Within r2SCAN+rVV10, a C8H10Cl2MnN4O2(010) slab (space group C2/c) (outermost layer 2 Cl, subsurface 4 H (out of C2H4N2), 2 H, 2 O (out of MnC2H2O2), MnC2H2 (out of MnC2H2O2), C2N2 (out of C2H4N2) and 2 C, from the bulk band edges) is found to have a surface ionization potential of 5.88 eV.
Within r2SCAN+rVV10 with HSE06 band edges, PbS(100) grown on CaSO4(010) is found to have a valence band offset of the film with respect to the substrate of 3.91 eV and a conduction band offset of the film with respect to the substrate of -3.86 eV.
Within r2SCAN+U+rVV10, Cs2CdCrBr6 (space group I4/mmm) is found to have an electron effective mass of 0.52 m₀.
Within r2SCAN, ZrCdMg2 (space group P4/mmm) (remark: doubtful: differences from other cells or methods may come from unequal k-meshes, smearings or other settings) is found to have a compression modulus of 67 GPa.
Ce2GaAl5 (space group Amm2) was studied in r2SCAN, where its nearest-neighbour spacing d(Al–Al) equals 2.73 angstrom, its NN Ga–Al separation equals 2.74 angstrom, its NN Ce–Al separation equals 3.15 angstrom and its NN Ce–Ga separation equals 3.15 angstrom.
Within HSE06, Ag3RhF6 (space group C2/m) is found to have a theoretical smallest direct band-gap energy Eg,dir of 2.68 eV and a theoretical Eg (with SOC) of 2.65 eV.
Within r2SCAN, YbCd3O4 (space group Cmmm) is found to have a DOS at the Fermi level (SOC included) of 0.65 per eV per atom.
Mg5ZnS2Te4 (space group P3m1) ((0001) in-plane biaxial strain of +2.4%) was studied in HSEsol, where its lowest optical phonon frequency at Γ (imaginary shown as negative) equals 25.28 cm-1.
Within r2SCAN+rVV10, P3N3Br3F3 (space group Cmc21) is found to have a compression modulus of 11 GPa.
Within r2SCAN, Hf2Fe2CoRhAl2 (space group P-4m2) is found to have a magnetic moment per atom of 0.00 μB/atom.
MgZn2Se3 (space group Cmc21) was studied in PBEsol, where its lowest optical phonon frequency at Γ (imaginary shown as negative) equals 50.91 cm-1, its average electronic part of the relative permittivity equals 6.268 and its long-wavelength index of refraction (isotropic average) equals 2.504.
Within r2SCAN+U, KCeCdCl6 (space group P-31c) is found to have an EFG tensor eigenvalue Vzz for K of -0.177 ×10²¹ V/m², an asymmetry parameter of the electric field gradient at K of 0.00, a K quadrupolar coupling magnitude of 0.258 MHz, a highest K NQR frequency of 0.129 MHz, an EFG tensor eigenvalue Vzz for Cd of -0.088 ×10²¹ V/m² and an asymmetry parameter of the electric field gradient at Cd of 0.00.
Zr on top of AlSb(001) was studied in r2SCAN with HSE06 band edges (remark: this method failed a lab check: a barrier's change between two contacts on one III–V crystal; this method failed a lab check: a barrier's change between two nitrides or other such compounds on Si or Ge), where its n-type Schottky barrier height equals 0.810 eV and its p-type Schottky barrier height equals 0.761 eV.
NaAlSn5 (space group P1) was studied in r2SCAN+rVV10, where its formation enthalpy equals -0.07 eV atom⁻¹.
LiCoGe (space group P4/nmm) was studied in r2SCAN, where its V/N equals 14.6 Å³/atom.
CuCmO2 (space group R-3m) was studied in r2SCAN shifted to the HSE06 gap, where its long-wavelength index of refraction equals 2.13, its ε_inf equals 4.53, its index of refraction n for 589 nm light equals 2.21, its birefringence Δn at long wavelengths equals 0.127, its 589 nm birefringence equals 0.153 and its νd equals 18.